At the BSE on r2SCAN level, thulium sesquisulfide [Pnma] shows a linear dichroism of the S K edge of 0.04 Mb and a depth of the S K edge's first peak under the conduction band by the Bethe-Salpeter equation of -3.5 eV.